Computed values

## CaMg5 (F-43m)
r2SCAN results
Fermi-level DOS projected onto Ca 3d orbitals (per eV per Ca atom): 0.59

## La3Ni4Al4 (I-43m)
r2SCAN results
Fermi-level DOS projected onto La 5d orbitals (per eV per La atom): 0.69
Fermi-level DOS projected onto La 4f orbitals (per eV per La atom): 0.059
Fermi-level DOS projected onto Ni 3d orbitals (per eV per Ni atom): 0.46
Fermi-level DOS projected onto Al 3p orbitals (per eV per Al atom): 0.34

## ThPt (Cmcm)
r2SCAN results
Fermi-level DOS projected onto Th 6d orbitals (per eV per Th atom): 0.65
Fermi-level DOS projected onto Th 5f orbitals (per eV per Th atom): 0.20
Fermi-level DOS projected onto Pt 5d orbitals (per eV per Pt atom): 0.10

## Mg2CuAg (P4/mmm)
r2SCAN results
Fermi-level DOS projected onto Cu 3d orbitals (per eV per Cu atom): 0.055
Fermi-level DOS projected onto Ag 4d orbitals (per eV per Ag atom): 0.026

## Rh2IrIn4 (R-3m)
r2SCAN results
Fermi-level DOS projected onto Rh 4d orbitals (per eV per Rh atom): 0.64
Fermi-level DOS projected onto Ir 5d orbitals (per eV per Ir atom): 0.63
Fermi-level DOS projected onto In 5s orbitals (per eV per In atom): 0.040
Fermi-level DOS projected onto In 5p orbitals (per eV per In atom): 0.25

## FePd3Cu2 (Cmmm)
r2SCAN results
Fermi-level DOS projected onto Fe 3d orbitals (per eV per Fe atom): 1.08
Fermi-level DOS projected onto Pd 4d orbitals (per eV per Pd atom): 0.25
Fermi-level DOS projected onto Cu 3d orbitals (per eV per Cu atom): 0.14

## Ca2Au3Ge (Pmm2)
r2SCAN results
Fermi-level DOS projected onto Ca 3d orbitals (per eV per Ca atom): 0.26
Fermi-level DOS projected onto Au 5d orbitals (per eV per Au atom): 0.052
Fermi-level DOS projected onto Ge 4s orbitals (per eV per Ge atom): 0.040
Fermi-level DOS projected onto Ge 4p orbitals (per eV per Ge atom): 0.46

## Sr2Rh4SnBi3 (P-4m2)
r2SCAN results
Fermi-level DOS projected onto Sr 4d orbitals (per eV per Sr atom): 0.40
Fermi-level DOS projected onto Rh 4d orbitals (per eV per Rh atom): 0.63
Fermi-level DOS projected onto Sn 5s orbitals (per eV per Sn atom): 0.038
Fermi-level DOS projected onto Sn 5p orbitals (per eV per Sn atom): 0.42
Fermi-level DOS projected onto Bi 6s orbitals (per eV per Bi atom): 0.035
Fermi-level DOS projected onto Bi 6p orbitals (per eV per Bi atom): 0.40

## BaMgAg3 (P63/mmc)
r2SCAN results
Fermi-level DOS projected onto Ba 5d orbitals (per eV per Ba atom): 0.66
Fermi-level DOS projected onto Ag 4d orbitals (per eV per Ag atom): 0.025

## Sc2Zn2Ga (P4/mbm)
r2SCAN results
Fermi-level DOS projected onto Sc 3d orbitals (per eV per Sc atom): 1.05
Fermi-level DOS projected onto Zn 3d orbitals (per eV per Zn atom): 0.019
Fermi-level DOS projected onto Ga 4s orbitals (per eV per Ga atom): 0.009
Fermi-level DOS projected onto Ga 4p orbitals (per eV per Ga atom): 0.41

## Mg4SnBi (C2/m)
r2SCAN results
Fermi-level DOS projected onto Sn 5s orbitals (per eV per Sn atom): 0.035
Fermi-level DOS projected onto Sn 5p orbitals (per eV per Sn atom): 0.13
Fermi-level DOS projected onto Bi 6s orbitals (per eV per Bi atom): 0.058
Fermi-level DOS projected onto Bi 6p orbitals (per eV per Bi atom): 0.12

## Rh3PtGa (C2/c)
r2SCAN results
Fermi-level DOS projected onto Rh 4d orbitals (per eV per Rh atom): 1.35
Fermi-level DOS projected onto Pt 5d orbitals (per eV per Pt atom): 0.89
Fermi-level DOS projected onto Ga 4s orbitals (per eV per Ga atom): 0.036
Fermi-level DOS projected onto Ga 4p orbitals (per eV per Ga atom): 0.16

## TiRhPdZn (I-4m2)
r2SCAN results
Fermi-level DOS projected onto Ti 3d orbitals (per eV per Ti atom): 0.72
Fermi-level DOS projected onto Rh 4d orbitals (per eV per Rh atom): 0.20
Fermi-level DOS projected onto Pd 4d orbitals (per eV per Pd atom): 0.11
Fermi-level DOS projected onto Zn 3d orbitals (per eV per Zn atom): 0.008

## HfZrTiNi3PdAs4 (Pm)
r2SCAN results
Fermi-level DOS projected onto As 4p orbitals (per eV per As atom): 0.055

## Ag3IrCl7 (Cm)
r2SCAN+rVV10 results
Fermi-level DOS projected onto Ag 4d orbitals (per eV per Ag atom): 0.43
Fermi-level DOS projected onto Ir 5d orbitals (per eV per Ir atom): 0.94
Fermi-level DOS projected onto Cl 3p orbitals (per eV per Cl atom): 0.35

## LaPtAgSn2 (P4/nmm)
r2SCAN results
Fermi-level DOS projected onto La 5d orbitals (per eV per La atom): 0.50
Fermi-level DOS projected onto La 4f orbitals (per eV per La atom): 0.11
Fermi-level DOS projected onto Pt 5d orbitals (per eV per Pt atom): 0.19
Fermi-level DOS projected onto Ag 4d orbitals (per eV per Ag atom): 0.056
Fermi-level DOS projected onto Sn 5s orbitals (per eV per Sn atom): 0.043
Fermi-level DOS projected onto Sn 5p orbitals (per eV per Sn atom): 0.33

## Y4SnC2Bi (P-6m2)
r2SCAN results
Fermi-level DOS projected onto Y 4d orbitals (per eV per Y atom): 0.54
Fermi-level DOS projected onto Sn 5s orbitals (per eV per Sn atom): 0.023
Fermi-level DOS projected onto Sn 5p orbitals (per eV per Sn atom): 0.38
Fermi-level DOS projected onto C 2p orbitals (per eV per C atom): 0.019
Fermi-level DOS projected onto Bi 6s orbitals (per eV per Bi atom): 0.011
Fermi-level DOS projected onto Bi 6p orbitals (per eV per Bi atom): 0.34

## LiTa2Ru3 (P4/mmm)
r2SCAN results
Fermi-level DOS projected onto Ta 5d orbitals (per eV per Ta atom): 0.18
Fermi-level DOS projected onto Ru 4d orbitals (per eV per Ru atom): 0.26

## Ta4W5 (P-3m1)
r2SCAN results
Fermi-level DOS projected onto Ta 5d orbitals (per eV per Ta atom): 0.45
Fermi-level DOS projected onto W 5d orbitals (per eV per W atom): 0.51

## HfAg2 (I4/mmm)
r2SCAN results
Fermi-level DOS projected onto Hf 5d orbitals (per eV per Hf atom): 0.65
Fermi-level DOS projected onto Ag 4d orbitals (per eV per Ag atom): 0.036

## La2FeCo (R3m)
r2SCAN+rVV10 results
Fermi-level DOS projected onto La 5d orbitals (per eV per La atom): 0.75
Fermi-level DOS projected onto La 4f orbitals (per eV per La atom): 0.054
Fermi-level DOS projected onto Fe 3d orbitals (per eV per Fe atom): 0.27
Fermi-level DOS projected onto Co 3d orbitals (per eV per Co atom): 0.27

## LaPd2In2 (I4/mmm)
r2SCAN results
Fermi-level DOS projected onto La 5d orbitals (per eV per La atom): 0.89
Fermi-level DOS projected onto La 4f orbitals (per eV per La atom): 0.14
Fermi-level DOS projected onto Pd 4d orbitals (per eV per Pd atom): 0.28
Fermi-level DOS projected onto In 5s orbitals (per eV per In atom): 0.071
Fermi-level DOS projected onto In 5p orbitals (per eV per In atom): 0.65

## BaNiPu2N4 (Cmcm)
r2SCAN results
Fermi-level DOS projected onto Ba 5d orbitals (per eV per Ba atom): 0.083
Fermi-level DOS projected onto Ni 3d orbitals (per eV per Ni atom): 0.43
Fermi-level DOS projected onto Pu 6d orbitals (per eV per Pu atom): 0.092
Fermi-level DOS projected onto Pu 5f orbitals (per eV per Pu atom): 0.94
Fermi-level DOS projected onto N 2p orbitals (per eV per N atom): 0.072

## Y3Pd2Zn7 (R-3m)
r2SCAN results
Fermi-level DOS projected onto Y 4d orbitals (per eV per Y atom): 1.14
Fermi-level DOS projected onto Pd 4d orbitals (per eV per Pd atom): 0.22
Fermi-level DOS projected onto Zn 3d orbitals (per eV per Zn atom): 0.013